Computed values

Q: What does HSE06 give for the point defect S_i in Cd3BeS4 (space group P-43m)?
A: The (+2/+1) double donor level above the valence band is 0.47 eV, the (+2/+1) double donor level below the conduction band is 2.29 eV, the (+1/0) donor level above the valence band is 0.61 eV, the (+1/0) donor level below the conduction band is 2.15 eV, the (0/-2) transition level above the valence band is 2.17 eV and the (0/-2) transition level below the conduction band is 0.59 eV.

Task: estimate the r²SCAN result for Sn on In's site next to Zn on Ga's site in InGaZnO4 (space group P2/m) (an ordered alloy).
Answer: (+1/0) donor level above the valence band -0.05 eV